First-principles data

r2SCAN gives InZnNi₂ in Fm3̄m a magnetic moment of 0.00 μB/atom.
r2SCAN+rVV10 predicts that the MoP(101̄1)/Tc(101̄1) interface, fit 4 has a work of separation of 4.78 J/m², a shortest distance across of 2.34 Å and a contact potential of -0.439 eV.